Calculations on bcc Li with r²SCAN yield an ε2^inter(3 eV) of 0.00 and an ε2^inter(5 eV) of 0.81.

Calculations on Al0.46Hf0.32Si0.22O1.77 glass with r2SCAN+rVV10 (remark: a learned potential made the glass; this method failed its lab check; its conductivities tend to be low) yield an Allen-Feldman thermal conductivity at 600 K of 1.01 W/(m·K).

Calculations on Ta2Sn2S7Se in P3m1 with r2SCAN+D3(BJ) yield a formation energy of -0.85 eV atom⁻¹.

Calculations on PbCd4S4Se in R3m with r²SCAN yield a volumetric mass density of 5.188 g/cm³, a mean NN distance of 2.592 Å, a cell length a of 4.194 Å, a cell parameter along the c axis of 54.45 Å and a mean bond length between the Pb site and its 4 nearest neighbours of 2.914 Å.